With r²SCAN, we obtain for La4O3 (I4/mmm, No. 139) ((001) in-plane biaxial strain of +1%) an out-of-plane strain ε⊥ for the (001) orientation of -1.008 %.
Calculations on AlB2N3 (P-4m2, No. 115) ((001) in-plane biaxial strain of +1.5%) with HSE06 yield an out-of-plane strain ε⊥ for the (001) orientation of -0.823 %.
With r²SCAN, we obtain for Al2BAs3 (I-4m2) (-0.75% biaxial strain in the (001) plane) an out-of-plane strain ε⊥ for the (001) orientation of 0.540 %.
With r²SCAN, we obtain for YSc2Pd3 (P4/mmm) (+1.6% biaxial strain in the (001) plane) an out-of-plane strain ε⊥ for the (001) orientation of -1.238 %.
Calculations on HfNb2N (P4/nmm, No. 129) ((001) in-plane biaxial strain of +1%) with r²SCAN yield an out-of-plane strain ε⊥ for the (001) orientation of -0.932 %.
Calculations on Ba2MgIn3 (Cm, No. 8) ((001) in-plane biaxial strain of +1.5%) with r²SCAN yield an out-of-plane strain ε⊥ for the (001) orientation of -0.804 %.
Calculations on MgZr3 (I4/mmm, No. 139) ((001) in-plane biaxial strain of +1.5%) with r²SCAN yield an out-of-plane strain ε⊥ for the (001) orientation of -1.312 %.
Calculations on TiNb2WCo2 (I4mm) (-1.5% biaxial strain in the (001) plane) with r²SCAN yield an out-of-plane strain ε⊥ for the (001) orientation of 1.329 %.
With r²SCAN, we obtain for GaAl2P2Sb (I-4m2) (+3% biaxial strain in the (001) plane) an out-of-plane strain ε⊥ for the (001) orientation of -2.838 %.